Calculated properties

LiCu2Rh3S6 (space group R-3); HSE06 (remark: doubtful: the cell and its end members may not have kept one structure); LiRhS₂–CuRhS₂ mixing energy (P3̄m1 endmembers as reference): -0.580 meV/atom